First-principles data

Q: What does DFT-HSE06 give for Sr4BaS5 (space group No. 87)?
A: The density is 3.758 g cm⁻³, the average nearest-neighbor distance is 3.002 Å, the unit-cell parameter a is 9.669 Å, the lattice parameter c is 6.128 Å and the mean distance d_avg of the 6 nearest atoms from the Ba site is 3.113 Å.

Q: What does DFT-r2SCAN give for Li2Nb3O3 (space group No. 8)?
A: The density is 6.20 g cm⁻³, the formation energy ΔEcp relative to the most competing phases is 52 meV/atom, the cohesion energy is 5.81 eV per atom and the D(EF) is 0.27 per eV per atom.

Q: What does DFT-PBEsol give for YScS2 (space group P4/mmm)?
A: The density is 4.351 g cm⁻³, the average nearest-neighbor distance is 2.663 Å, the mean interatomic distance between yttrium and its 6 nearest neighbouring atoms is 2.663 Å and the mean interatomic distance between scandium and its 6 nearest neighbouring atoms is 2.663 Å.

Experiment gives Sr2PdO3 (Immm) a density of 6.06 g/cm³ (X-ray density, X-ray powder diffraction).
Task: estimate the DFT-r2SCAN result for Sr2PdO3 (space group No. 71).
Answer: density 6.05 g cm⁻³, formation energy ΔEcp relative to the most competing phases -39 meV/atom and cohesion energy 4.97 eV per atom

Q: What does DFT-r2SCAN give for InGaAl2O6 (space group No. 15)?
A: The density is 4.79 g cm⁻³, the formation energy ΔEcp relative to the most competing phases is 104 meV/atom and the cohesion energy is 5.48 eV per atom.

Task: estimate the r2SCAN+rVV10 result for amorphous Al0.93Hf0.07O1.535 (remark: a learned potential made the glass).
Answer: density 3.78 g cm⁻³

Q: What does DFT-r2SCAN give for NbPd2Pt (space group No. 59)?
A: The density is 13.47 g cm⁻³, the formation energy ΔEcp relative to the most competing phases is 6 meV/atom, the cohesion energy is 5.63 eV per atom and the D(EF) is 0.54 per eV per atom.

Task: estimate the r2SCAN+rVV10 result for amorphous Sb59Sn6Se35 (remark: a learned potential made the glass).
Answer: density 5.75 g cm⁻³

Q: What does DFT-r2SCAN give for CSi3 (space group No. 10)?
A: The density is 2.933 g cm⁻³, the average nearest-neighbor distance is 1.924 Å, the unit-cell parameter a is 5.624 Å, the b-axis length is 3.014 Å, the lattice parameter c is 6.433 Å and the conventional unit-cell parameter β is 91.71 °.

Task: estimate the DFT-r2SCAN result for BaSrSeSO8 (space group P3m1).
Answer: density 3.604 g cm⁻³, average nearest-neighbor distance 1.740 Å, unit-cell parameter a 5.542 Å, lattice parameter c 8.037 Å, mean interatomic distance between sulfur and its 4 nearest neighbouring atoms 1.482 Å and mean interatomic distance between selenium and its 4 nearest neighbouring atoms 1.640 Å

Q: What does DFT-r2SCAN give for Sc2InYN4 (space group No. 10)?
A: The density is 5.799 g cm⁻³, the average nearest-neighbor distance is 2.288 Å, the unit-cell parameter a is 5.656 Å, the b-axis length is 3.291 Å, the lattice parameter c is 5.716 Å and the conventional unit-cell parameter β is 109.8 °.

Q: What does DFT-r2SCAN give for SrPt2GaGe (space group No. 129) (remark: elastically unstable)?
A: The density is 10.4 g cm⁻³.